* orthorhombic CrIr5 in #65: MACE-MPA-0 (machine-learned potential) unit-cell volume (Z = 2) 169.8 Å³
* tetragonal KLi2NbS4 in #121: r2SCAN meta-GGA unit-cell volume (Z = 2) 381.3 Å³, volume per atom 23.83 Å³
* monoclinic BaPbP2S6 in #7: r2SCAN meta-GGA unit-cell volume 507.6 Å³, number of atoms in the cell 20
* orthorhombic CsPbBiF6 in #63: r2SCAN meta-GGA unit-cell volume 676.1 Å³, number of formula units Z 4, volume per atom 18.78 Å³